First-principles data

Formula & Symmetry & System & Functional & Result \\
\hline
monoclinic Mo$_4$Si$_3$Ta & C2/c & neutral Ta-site vacancy, 32-atom simulation cell & r²SCAN+SOC & density of states within about 0.4 eV of the Fermi level 0.578 states/eV per atom \\
tetragonal CaLi$_2$Pt & P4/mmm & - & optPBE-vdW & lowest optical phonon at the zone centre (negative if imaginary) -35.69 cm⁻¹ \\